1. monoclinic AgC2O2 (No. 14): r2SCAN+rVV10 energy above the convex hull 432 meV per atom, atomisation energy per atom 5.26 eV atom⁻¹, D_calc 4.61 g/cm³